Simulation summary

Within DFT (r2SCAN), PtCu₃Zn (C2/m) is found to have an imaginary dielectric function ε2 (interband only) at 0.5 eV of 85, an imaginary dielectric function ε2 (interband only) at 0.75 eV of 48, an imaginary dielectric function ε2 (interband only) at 1 eV of 23, an imaginary dielectric function ε2 (interband only) at 1.25 eV of 13, an imaginary dielectric function ε2 (interband only) at 1.5 eV of 12 and an imaginary dielectric function ε2 (interband only) at 2 eV of 12.
Within DFT (r2SCAN), CoCuZnGa (P4mm) is found to have an imaginary dielectric function ε2 (interband only) at 0.5 eV of 53, an imaginary dielectric function ε2 (interband only) at 0.75 eV of 28, an imaginary dielectric function ε2 (interband only) at 1 eV of 20, an imaginary dielectric function ε2 (interband only) at 1.25 eV of 24, an imaginary dielectric function ε2 (interband only) at 1.5 eV of 23 and an imaginary dielectric function ε2 (interband only) at 2 eV of 14.
LaNi₃Zn₂ (P6/mmm) was studied in DFT (r2SCAN), where its imaginary dielectric function ε2 (interband only) at 0.5 eV equals 68, its imaginary dielectric function ε2 (interband only) at 0.75 eV equals 55, its imaginary dielectric function ε2 (interband only) at 1 eV equals 40, its imaginary dielectric function ε2 (interband only) at 1.25 eV equals 31, its imaginary dielectric function ε2 (interband only) at 1.5 eV equals 28 and its imaginary dielectric function ε2 (interband only) at 2 eV equals 14.
ScNi₂Al₄ (Pnma) was studied in DFT (r2SCAN), where its imaginary dielectric function ε2 (interband only) at 0.5 eV equals 69, its imaginary dielectric function ε2 (interband only) at 0.75 eV equals 47, its imaginary dielectric function ε2 (interband only) at 1 eV equals 33, its imaginary dielectric function ε2 (interband only) at 1.25 eV equals 27, its imaginary dielectric function ε2 (interband only) at 1.5 eV equals 20 and its imaginary dielectric function ε2 (interband only) at 2 eV equals 15.
Within DFT (r2SCAN), Mg₄Pd₂Sn₅ (P2/m) is found to have an imaginary dielectric function ε2 (interband only) at 3 eV of 9.2 and an imaginary dielectric function ε2 (interband only) at 5 eV of 3.7.
Cu₃GeS₄ (Pmn2₁) was studied in DFT (r2SCAN), where its imaginary dielectric function ε2 (interband only) at 0.5 eV equals 21, its imaginary dielectric function ε2 (interband only) at 0.75 eV equals 12, its imaginary dielectric function ε2 (interband only) at 1 eV equals 4.8, its imaginary dielectric function ε2 (interband only) at 1.25 eV equals 1.2, its imaginary dielectric function ε2 (interband only) at 1.5 eV equals 0.66 and its imaginary dielectric function ε2 (interband only) at 2 eV equals 0.70.
Within DFT (r2SCAN), Au₇Zn₅ (C2/m) is found to have an imaginary dielectric function ε2 (interband only) at 0.5 eV of 114, an imaginary dielectric function ε2 (interband only) at 0.75 eV of 75, an imaginary dielectric function ε2 (interband only) at 1 eV of 37, an imaginary dielectric function ε2 (interband only) at 1.25 eV of 18, an imaginary dielectric function ε2 (interband only) at 1.5 eV of 12 and an imaginary dielectric function ε2 (interband only) at 2 eV of 12.
LaNi₅Ge₂ (Immm) was studied in DFT (r2SCAN), where its imaginary dielectric function ε2 (interband only) at 3 eV equals 11 and its imaginary dielectric function ε2 (interband only) at 5 eV equals 6.9.
Y2Au2Bi (P4/mbm) was studied in r²SCAN+rVV10, where its imaginary dielectric function ε2 (interband only) at 3 eV equals 13 and its imaginary dielectric function ε2 (interband only) at 5 eV equals 5.8.
Within DFT (r2SCAN), La₄NiIn₁₂ (Im-3m) is found to have an imaginary dielectric function ε2 (interband only) at 3 eV of 8.8 and an imaginary dielectric function ε2 (interband only) at 5 eV of 8.2.
Within DFT (r2SCAN), SrCo₂P₄ (I4/mmm) is found to have an imaginary dielectric function ε2 (interband only) at 3 eV of 13 and an imaginary dielectric function ε2 (interband only) at 5 eV of 6.4.
Within DFT (r2SCAN), YSc₂Pt₃ (P4/mmm) is found to have an imaginary dielectric function ε2 (interband only) at 0.5 eV of 22, an imaginary dielectric function ε2 (interband only) at 0.75 eV of 10, an imaginary dielectric function ε2 (interband only) at 1 eV of 12, an imaginary dielectric function ε2 (interband only) at 1.25 eV of 14, an imaginary dielectric function ε2 (interband only) at 1.5 eV of 14 and an imaginary dielectric function ε2 (interband only) at 2 eV of 9.0.
SrAg₅Se₄ (Immm) was studied in DFT (r2SCAN), where its imaginary dielectric function ε2 (interband only) at 0.5 eV equals 18, its imaginary dielectric function ε2 (interband only) at 0.75 eV equals 6.5, its imaginary dielectric function ε2 (interband only) at 1 eV equals 4.4, its imaginary dielectric function ε2 (interband only) at 1.25 eV equals 2.8, its imaginary dielectric function ε2 (interband only) at 1.5 eV equals 2.7 and its imaginary dielectric function ε2 (interband only) at 2 eV equals 2.0.
Within DFT (r2SCAN), LaAgIn (Imm2) is found to have an imaginary dielectric function ε2 (interband only) at 0.5 eV of 33, an imaginary dielectric function ε2 (interband only) at 0.75 eV of 41, an imaginary dielectric function ε2 (interband only) at 1 eV of 41, an imaginary dielectric function ε2 (interband only) at 1.25 eV of 26, an imaginary dielectric function ε2 (interband only) at 1.5 eV of 26 and an imaginary dielectric function ε2 (interband only) at 2 eV of 19.
Within DFT (r2SCAN), Sc2PtGa3 (Fmmm) is found to have an imaginary dielectric function ε2 (interband only) at 3 eV of 16 and an imaginary dielectric function ε2 (interband only) at 5 eV of 11.
Within DFT (r2SCAN), Ca₄Zn₃Al (R-3m) is found to have an imaginary dielectric function ε2 (interband only) at 0.5 eV of 24, an imaginary dielectric function ε2 (interband only) at 0.75 eV of 11, an imaginary dielectric function ε2 (interband only) at 1 eV of 8.4, an imaginary dielectric function ε2 (interband only) at 1.25 eV of 6.5, an imaginary dielectric function ε2 (interband only) at 1.5 eV of 6.1 and an imaginary dielectric function ε2 (interband only) at 2 eV of 11.
Y₂AgZn₅ (Cmcm) was studied in DFT (r2SCAN), where its imaginary dielectric function ε2 (interband only) at 0.5 eV equals 98, its imaginary dielectric function ε2 (interband only) at 0.75 eV equals 78, its imaginary dielectric function ε2 (interband only) at 1 eV equals 53, its imaginary dielectric function ε2 (interband only) at 1.25 eV equals 37, its imaginary dielectric function ε2 (interband only) at 1.5 eV equals 21 and its imaginary dielectric function ε2 (interband only) at 2 eV equals 12.
Within DFT (r2SCAN), Ni₃Sn₂ (R-3m) is found to have an imaginary dielectric function ε2 (interband only) at 3 eV of 9.2 and an imaginary dielectric function ε2 (interband only) at 5 eV of 10.
Within DFT (r2SCAN), SrCa5Ga6 (Cmmm) is found to have an imaginary dielectric function ε2 (interband only) at 3 eV of 8.7 and an imaginary dielectric function ε2 (interband only) at 5 eV of 4.4.
Within DFT (r2SCAN), Ba₃RuO₇ (P4/mbm) is found to have an imaginary dielectric function ε2 (interband only) at 0.5 eV of 12, an imaginary dielectric function ε2 (interband only) at 0.75 eV of 9.1, an imaginary dielectric function ε2 (interband only) at 1 eV of 7.5, an imaginary dielectric function ε2 (interband only) at 1.25 eV of 9.3, an imaginary dielectric function ε2 (interband only) at 1.5 eV of 12 and an imaginary dielectric function ε2 (interband only) at 2 eV of 5.7.
RhIrO₄ (Cmmm) was studied in DFT (r2SCAN), where its imaginary dielectric function ε2 (interband only) at 3 eV equals 7.8 and its imaginary dielectric function ε2 (interband only) at 5 eV equals 4.1.
LiY₂Ir (Fm-3m) was studied in DFT (r2SCAN), where its imaginary dielectric function ε2 (interband only) at 3 eV equals 10 and its imaginary dielectric function ε2 (interband only) at 5 eV equals 12.
La₃Au₂In₄ (C2/m) was studied in DFT (r2SCAN), where its imaginary dielectric function ε2 (interband only) at 3 eV equals 12 and its imaginary dielectric function ε2 (interband only) at 5 eV equals 7.8.
BaPtIn₄ (Cmcm) was studied in DFT (r2SCAN), where its imaginary dielectric function ε2 (interband only) at 0.5 eV equals 87, its imaginary dielectric function ε2 (interband only) at 0.75 eV equals 58, its imaginary dielectric function ε2 (interband only) at 1 eV equals 42, its imaginary dielectric function ε2 (interband only) at 1.25 eV equals 37, its imaginary dielectric function ε2 (interband only) at 1.5 eV equals 30 and its imaginary dielectric function ε2 (interband only) at 2 eV equals 17.
In₃SbTe₂ (P-3m1) was studied in r²SCAN+rVV10, where its imaginary dielectric function ε2 (interband only) at 0.5 eV equals 47, its imaginary dielectric function ε2 (interband only) at 0.75 eV equals 13, its imaginary dielectric function ε2 (interband only) at 1 eV equals 7.2, its imaginary dielectric function ε2 (interband only) at 1.25 eV equals 6.8, its imaginary dielectric function ε2 (interband only) at 1.5 eV equals 8.6 and its imaginary dielectric function ε2 (interband only) at 2 eV equals 23.
Within DFT (r2SCAN), Y₆C₂PS₃ (C2/m) is found to have an imaginary dielectric function ε2 (interband only) at 0.5 eV of 3.6, an imaginary dielectric function ε2 (interband only) at 0.75 eV of 0.91, an imaginary dielectric function ε2 (interband only) at 1 eV of 0.32, an imaginary dielectric function ε2 (interband only) at 1.25 eV of 0.14, an imaginary dielectric function ε2 (interband only) at 1.5 eV of 0.49 and an imaginary dielectric function ε2 (interband only) at 2 eV of 5.3.
Within DFT (r2SCAN), TiCu₂Au₃ (P4/mmm) is found to have an imaginary dielectric function ε2 (interband only) at 0.5 eV of 54, an imaginary dielectric function ε2 (interband only) at 0.75 eV of 55, an imaginary dielectric function ε2 (interband only) at 1 eV of 47, an imaginary dielectric function ε2 (interband only) at 1.25 eV of 28, an imaginary dielectric function ε2 (interband only) at 1.5 eV of 18 and an imaginary dielectric function ε2 (interband only) at 2 eV of 14.
Ca₃Ir₄Al₇ (C2/m) was studied in DFT (r2SCAN), where its imaginary dielectric function ε2 (interband only) at 0.5 eV equals 77, its imaginary dielectric function ε2 (interband only) at 0.75 eV equals 55, its imaginary dielectric function ε2 (interband only) at 1 eV equals 42, its imaginary dielectric function ε2 (interband only) at 1.25 eV equals 28, its imaginary dielectric function ε2 (interband only) at 1.5 eV equals 24 and its imaginary dielectric function ε2 (interband only) at 2 eV equals 17.
Within DFT (r2SCAN), Sr₂BiPdO₆ (P2₁/c) is found to have an imaginary dielectric function ε2 (interband only) at 0.5 eV of 0.04, an imaginary dielectric function ε2 (interband only) at 0.75 eV of 0.03, an imaginary dielectric function ε2 (interband only) at 1 eV of 1.9, an imaginary dielectric function ε2 (interband only) at 1.25 eV of 11, an imaginary dielectric function ε2 (interband only) at 1.5 eV of 9.9 and an imaginary dielectric function ε2 (interband only) at 2 eV of 5.1.
Mg₃RhAg₂In₃ (P-62m) was studied in DFT (r2SCAN), where its imaginary dielectric function ε2 (interband only) at 0.5 eV equals 99, its imaginary dielectric function ε2 (interband only) at 0.75 eV equals 48, its imaginary dielectric function ε2 (interband only) at 1 eV equals 36, its imaginary dielectric function ε2 (interband only) at 1.25 eV equals 28, its imaginary dielectric function ε2 (interband only) at 1.5 eV equals 30 and its imaginary dielectric function ε2 (interband only) at 2 eV equals 20.
Within DFT (r2SCAN), MgAl₄ (Immm) is found to have an imaginary dielectric function ε2 (interband only) at 0.5 eV of 114, an imaginary dielectric function ε2 (interband only) at 0.75 eV of 83, an imaginary dielectric function ε2 (interband only) at 1 eV of 46, an imaginary dielectric function ε2 (interband only) at 1.25 eV of 41, an imaginary dielectric function ε2 (interband only) at 1.5 eV of 32 and an imaginary dielectric function ε2 (interband only) at 2 eV of 24.
Nb₂W₃Mo₄ (P-3m1) was studied in DFT (r2SCAN), where its imaginary dielectric function ε2 (interband only) at 3 eV equals 23 and its imaginary dielectric function ε2 (interband only) at 5 eV equals 24.